Computed values

[HISS] YTlGeBr6 (P312): calculated maximum gap around the Fermi energy = 4.462 eV, calculated energy gap between occupied and unoccupied states = 4.462 eV
[DD-r2SCANH] BaSi4O9 (P-6c2, No. 188), Bi_Si (6-fold site), 1 of 8 replaced: calculated maximum gap around the Fermi energy = 3.691 eV, calculated energy gap between occupied and unoccupied states = 2.897 eV, net spin magnetic moment per cell = 1 μ_B, maximum local spin moment = 0.246 μ_B
[r2SCAN+rVV10] chalcopyrite CdGeP2 (I-42d), Zr substituting for Cd, 1 in 16: calculated maximum gap around the Fermi energy = 0.625 eV, calculated energy gap between occupied and unoccupied states = 0.392 eV [experimental value: undoped CdGeP2 (chalcopyrite, I-42d): band gap = 1.8 eV (298 K)]
[HSE06 hybrid DFT] cubic perovskite CsVF3: calculated maximum gap around the Fermi energy = 4.910 eV, calculated energy gap between occupied and unoccupied states = 4.910 eV, maximum local spin moment = 2.483 μ_B
[HSE06 hybrid DFT] HfSiC2 (P-4m2, No. 115), Ga_Si, 1 of 8 replaced: calculated maximum gap around the Fermi energy = 0.582 eV, calculated energy gap between occupied and unoccupied states = 0.000 eV
[HSE06 hybrid DFT] K2SO3 (P-3m1), Cl substituting for O, 1 in 18 (remark: doubtful): calculated maximum gap around the Fermi energy = 2.644 eV
[r2SCAN meta-GGA] Sn2GeSi3N8 (C2/m, No. 12), Al_Si (6-fold site), 1 of 6 replaced (remark: doubtful: the moment doesn't fit the electron count, so bands are partly filled on this k-mesh): calculated maximum gap around the Fermi energy = 1.485 eV, calculated energy gap between occupied and unoccupied states = 0.000 eV
[B3LYP] Na3Sr2CaSb2Bi (Amm2, No. 38), Vac_Bi^0, supercell of 36 atoms (remark: doubtful: the step to a band edge, which was taken from another method's bands, may not hold here): calculated maximum gap around the Fermi energy = 0.284 eV, calculated energy gap between occupied and unoccupied states = 0.197 eV
[PBEsol0] beta-Cu3V2O8 (remark: not the ground state; doubtful): calculated maximum gap around the Fermi energy = 3.219 eV [experimental value: Cu3V2O8 (phase not stated): band gap = 2.28 eV (hydrothermal synthesis with PVP)]